First-principles data

orthorhombic GaGeI3 (No. 63)
functional: r²SCAN+rVV10
mean Bader basin volume (Ga): 24.2 Å³
mean Bader basin volume (Ge): 19.2 Å³
mean Bader basin volume (I): 41.6 Å³

hexagonal Sn2Al3ZnY3 (No. 189)
functional: r2SCAN
mean Bader basin volume (Y): 16.9 Å³
mean Bader basin volume (Zn): 22.3 Å³
mean Bader basin volume (Al): 18.5 Å³
mean Bader basin volume (Sn): 35.4 Å³